{"formula": "SnSeS", "sg": "P63mc, hexagonal", "xc": "r2SCAN+rVV10", "average electron effective mass [m_e]": 0.37}